DFT results

PBE predicts that Hf2RuPd (No. 225) has a cell volume V (Z = 4) of 285.0 Å³ and a volume per atom of 17.81 Å³.
PET-MAD-S 1.6 (machine-learned potential) gives TaNb6C7 (R-3m) a cell volume (hexagonal axes, Z = 3) of 476.0 Å³ and a volume per atom of 11.33 Å³.
PBE+U predicts that Cs2NaNi3F12 (No. 12) has a cell volume of 563.8 Å³, a number of atoms in the cell of 36 and a volume per atom of 15.66 Å³.
r²SCAN+rVV10 predicts that bytízite (Cu3SbSe3) has a unit cell volume of 569.0 Å³ and a number of formula units Z of 4.
r2SCAN predicts that Nb3V7O20 (No. 8) has a unit cell volume of 628.8 Å³ and a number of formula units Z of 2.
r2SCAN gives Hf2GaC (No. 166) a volume of the unit cell (hexagonal axes) of 193.4 Å³, a number of formula units Z of 3 and a volume per atom of 16.12 Å³.
r2SCAN predicts that Nd2MgSiO6 (No. 14) has a conventional cell volume of 215.2 Å³, a number of formula units Z of 2 and a volume per atom of 10.76 Å³.
r²SCAN0 predicts that MgAg2SnTe4 (No. 111) has a conventional cell volume (8 atoms) of 265.6 Å³ and a volume per atom of 33.20 Å³.
PET-OMAD-S (machine-learned potential) predicts that MgHgSi2P4 (No. 82) has a cell volume V of 332.1 Å³ and a number of atoms in the cell of 16.
r²SCAN+D3 gives Heusler Rh2CuSn (Fm-3m) a cell volume of 229.4 Å³, a number of atoms in the cell of 16 and a volume per atom of 14.34 Å³.
MACE-MPA-0 (machine-learned potential) predicts that SrRuO3 (No. 140) has a volume of the unit cell of 251.0 Å³ and a number of formula units Z of 4.
PET-OMat-S (machine-learned potential) gives Ba2Ti3MnAs4O2 (Fmmm) a unit cell volume of 980.3 Å³, a number of formula units Z of 4 and a volume per atom of 20.42 Å³.
PBE predicts that YFeO3 (Pm-3m) has a unit-cell volume (5 atoms) of 53.74 Å³ and a volume per atom of 10.75 Å³.
r2SCAN gives Na3Li2Au3O4 (No. 1) a unit cell volume of 190.4 Å³ and a number of formula units Z of 1.
PBEsol predicts that KLaO2 (No. 160) has a unit-cell volume (hexagonal axes, 12 atoms) of 221.7 Å³.
mBEEF gives KCaI3 (No. 63) a unit cell volume (20 atoms) of 849.0 Å³.
PBE gives Li2MnGe (No. 225) a conventional cell volume (Z = 4) of 228.2 Å³ and a volume per atom of 14.26 Å³.
PBEsol gives AlSc4InN6 (No. 12) a unit-cell volume (Z = 2) of 263.5 Å³.
r2SCAN gives Na3LiCl3Br (P4/mmm) a cell volume of 175.9 Å³ and a number of atoms in the cell of 8.
r2SCAN predicts that PbSiTeO6 (No. 149) has a cell volume V (9 atoms) of 117.7 Å³.
PBEsol predicts that InAlN2 (No. 122) has a conventional cell volume of 203.3 Å³, a number of formula units Z of 4 and a volume per atom of 12.71 Å³.
r²SCAN+U gives Mg2MnCrO6 (P1) a conventional cell volume of 97.40 Å³, a number of atoms in the cell of 10 and a volume per atom of 9.740 Å³.
WC gives YAg (Cmcm) a unit cell volume (8 atoms) of 187.3 Å³.
r2SCAN predicts that RhPdPt (No. 59) has a unit-cell volume (Z = 2) of 87.66 Å³.